Crystal	Symmetry	Theory	Result
Li₁₅Cu₈Sn₆	P3̄, no. 147	r²SCAN	photon-energy span of the hyperbolic band 0.00 eV; metric chroma (C*) 20; lightness L* 76; a* (+ red, − green) -13; CIELAB yellow-blue coordinate b* 16; lowest plasma energy Ep over electric-field directions 2.29 eV
Ni₂GaAl₂Si	P4̄m2, no. 115	r²SCAN	photon-energy span of the hyperbolic band 0.00 eV; metric chroma (C*) 22; lightness L* 67; a* (+ red, − green) 22; CIELAB yellow-blue coordinate b* 1; lowest plasma energy Ep over electric-field directions 6.49 eV
PtAlGe	F-43m	r²SCAN	photon-energy span of the hyperbolic band 0.00 eV; metric chroma (C*) 8; lightness L* 70; a* (+ red, − green) 6; CIELAB yellow-blue coordinate b* 5; lowest plasma energy Ep over electric-field directions 6.89 eV
BaInSn₂	P4/mmm, no. 123	r²SCAN	photon-energy span of the hyperbolic band 0.00 eV; metric chroma (C*) 2; lightness L* 89; a* (+ red, − green) 1; CIELAB yellow-blue coordinate b* -1; lowest plasma energy Ep over electric-field directions 6.25 eV
MgWB₄	Cmmm, no. 65	r²SCAN	photon-energy span of the hyperbolic band 0.00 eV; metric chroma (C*) 2; lightness L* 73; a* (+ red, − green) 0.00; CIELAB yellow-blue coordinate b* -2; lowest plasma energy Ep over electric-field directions 1.67 eV
YHCl	R-3m	r²SCAN	photon-energy span of the hyperbolic band 0.13 eV; metric chroma (C*) 3; lightness L* 62; a* (+ red, − green) 1; CIELAB yellow-blue coordinate b* 3; solar-weighted absorptance of a planar surface 70 %
BaPdAl₂	Cmcm, no. 63	r²SCAN	photon-energy span of the hyperbolic band 0.00 eV; metric chroma (C*) 8; lightness L* 72; a* (+ red, − green) 2; CIELAB yellow-blue coordinate b* 8; lowest plasma energy Ep over electric-field directions 2.86 eV
TiTe3	P21/m	r2SCAN+rVV10	photon-energy span of the hyperbolic band 0.35 eV; metric chroma (C*) 6; lightness L* 74; a* (+ red, − green) -2; CIELAB yellow-blue coordinate b* -5; lowest plasma energy Ep over electric-field directions 0.81 eV
TiPtSb	F4̄3m, no. 216	r²SCAN	photon-energy span of the hyperbolic band 0.00 eV; ΔR between polarizations at 633 nm 0 points; principal plasma energy ratio ħω_p,mid/ħω_p,max 1
LiMgCdIn	I4̄m2, no. 119	r²SCAN	photon-energy span of the hyperbolic band 0.00 eV; metric chroma (C*) 7; lightness L* 92; a* (+ red, − green) 0.00; CIELAB yellow-blue coordinate b* 7; lowest plasma energy Ep over electric-field directions 6.32 eV
Sr₂MgGe₂	P4/mbm, no. 127	r²SCAN	photon-energy span of the hyperbolic band 0.00 eV; metric chroma (C*) 11; lightness L* 66; a* (+ red, − green) 0.00; CIELAB yellow-blue coordinate b* -11; lowest plasma energy Ep over electric-field directions 2.55 eV
BaZn2Ge2	I4/mmm	r²SCAN	photon-energy span of the hyperbolic band 0.00 eV; metric chroma (C*) 4; lightness L* 77; a* (+ red, − green) 2; CIELAB yellow-blue coordinate b* -3; lowest plasma energy Ep over electric-field directions 2.69 eV
BaMg4P	Cmmm	r²SCAN	photon-energy span of the hyperbolic band 0.22 eV; metric chroma (C*) 8; lightness L* 86; a* (+ red, − green) 2; CIELAB yellow-blue coordinate b* 8; lowest plasma energy Ep over electric-field directions 0.72 eV
TiMoC₂	R3̄m, no. 166	r²SCAN	photon-energy span of the hyperbolic band 0.00 eV; metric chroma (C*) 8; lightness L* 71; a* (+ red, − green) 6; CIELAB yellow-blue coordinate b* -5; lowest plasma energy Ep over electric-field directions 4.26 eV
PtCu₄Zn₂	Immm, no. 71	r²SCAN	photon-energy span of the hyperbolic band 0.00 eV; metric chroma (C*) 8; lightness L* 85; a* (+ red, − green) 1; CIELAB yellow-blue coordinate b* 8; lowest plasma energy Ep over electric-field directions 7.17 eV
WC-type ZrTe	-	r2SCAN+rVV10	photon-energy span of the hyperbolic band 0.00 eV; metric chroma (C*) 2; lightness L* 71; a* (+ red, − green) -1; CIELAB yellow-blue coordinate b* 2; solar-weighted absorptance of a planar surface 53 %
CuHg2	P4/mmm	r2SCAN+rVV10	photon-energy span of the hyperbolic band 0.00 eV; metric chroma (C*) 4; lightness L* 89; a* (+ red, − green) -3; CIELAB yellow-blue coordinate b* 1; lowest plasma energy Ep over electric-field directions 7.36 eV
KCu₄As	Cmcm, no. 63	r2SCAN+rVV10	photon-energy span of the hyperbolic band 0.89 eV; metric chroma (C*) 2; lightness L* 74; a* (+ red, − green) 1; CIELAB yellow-blue coordinate b* 1; lowest plasma energy Ep over electric-field directions 0.70 eV
PbPo₆Te₂	R3̄, no. 148	r²SCAN	photon-energy span of the hyperbolic band 0.00 eV; metric chroma (C*) 0.00; lightness L* 97; a* (+ red, − green) 0.00; CIELAB yellow-blue coordinate b* 0.00; lowest plasma energy Ep over electric-field directions 6.38 eV
CaTl₂Pb	P4/mmm, no. 123	r²SCAN	photon-energy span of the hyperbolic band 0.00 eV; metric chroma (C*) 2; lightness L* 92; a* (+ red, − green) -1; CIELAB yellow-blue coordinate b* 2; lowest plasma energy Ep over electric-field directions 7.25 eV
Y₃TcRu₂	P3̄m1, no. 164	r²SCAN	photon-energy span of the hyperbolic band 0.00 eV; metric chroma (C*) 9; lightness L* 74; a* (+ red, − green) 2; CIELAB yellow-blue coordinate b* 9; lowest plasma energy Ep over electric-field directions 5.96 eV
Nb₆NiPd	Pm3̄, no. 200	r2SCAN+rVV10	photon-energy span of the hyperbolic band 0.00 eV; metric chroma (C*) 1; lightness L* 86; a* (+ red, − green) 1; CIELAB yellow-blue coordinate b* -1; lowest plasma energy Ep over electric-field directions 3.11 eV
Ba₂MgGe₂	P4/mbm, no. 127	r2SCAN+rVV10	photon-energy span of the hyperbolic band 0.00 eV; metric chroma (C*) 6; lightness L* 72; a* (+ red, − green) -5; CIELAB yellow-blue coordinate b* -3; lowest plasma energy Ep over electric-field directions 1.48 eV
YSc₂SbTe₂	P6₃/mmc, no. 194	r²SCAN	photon-energy span of the hyperbolic band 0.00 eV; metric chroma (C*) 4; lightness L* 61; a* (+ red, − green) 4; CIELAB yellow-blue coordinate b* -2; lowest plasma energy Ep over electric-field directions 3.06 eV
NaSrSn	P63/mmc	r2SCAN+rVV10	photon-energy span of the hyperbolic band 0.00 eV; metric chroma (C*) 8; lightness L* 70; a* (+ red, − green) -3; CIELAB yellow-blue coordinate b* -7; lowest plasma energy Ep over electric-field directions 2.47 eV
HfTiCCl₂	P3̄m1, no. 164	r2SCAN+rVV10	photon-energy span of the hyperbolic band 0.82 eV; metric chroma (C*) 25; lightness L* 63; a* (+ red, − green) 13; CIELAB yellow-blue coordinate b* 21; lowest plasma energy Ep over electric-field directions 0.15 eV
HfSiS	P4/nmm	r2SCAN+rVV10	photon-energy span of the hyperbolic band 0.36 eV; metric chroma (C*) 2; lightness L* 71; a* (+ red, − green) 0.00; CIELAB yellow-blue coordinate b* 2; lowest plasma energy Ep over electric-field directions 1.27 eV
Au₃GaSb₂	P6̄2m, no. 189	r2SCAN+rVV10	photon-energy span of the hyperbolic band 0.00 eV; metric chroma (C*) 4; lightness L* 89; a* (+ red, − green) -2; CIELAB yellow-blue coordinate b* 4; lowest plasma energy Ep over electric-field directions 4.94 eV
CaPt₂Al₂	P4/nmm, no. 129	r2SCAN+rVV10	photon-energy span of the hyperbolic band 0.00 eV; metric chroma (C*) 9; lightness L* 86; a* (+ red, − green) 0.00; CIELAB yellow-blue coordinate b* 9; lowest plasma energy Ep over electric-field directions 3.40 eV
Pd₂Sb₂S₅	P3̄m1, no. 164	r²SCAN	photon-energy span of the hyperbolic band 0.00 eV; metric chroma (C*) 4; lightness L* 74; a* (+ red, − green) -4; CIELAB yellow-blue coordinate b* -1; lowest plasma energy Ep over electric-field directions 0.86 eV
Ti₂CF₂	R3̄m, no. 166	r2SCAN+rVV10	photon-energy span of the hyperbolic band 1.54 eV; metric chroma (C*) 17; lightness L* 69; a* (+ red, − green) 1; CIELAB yellow-blue coordinate b* 17; lowest plasma energy Ep over electric-field directions 0.09 eV
pyrite-type PtBi₂	Pa3̄, no. 205	r2SCAN+rVV10	photon-energy span of the hyperbolic band 0.00 eV; metric chroma (C*) 2; lightness L* 84; a* (+ red, − green) 0.00; CIELAB yellow-blue coordinate b* -2; lowest plasma energy Ep over electric-field directions 3.34 eV